DFT results

formula, symmetry, functional, unit cell volume [Å³], number of formula units Z
Y2PdZn2, C2/m, DFT-r2SCAN, 423.2, 4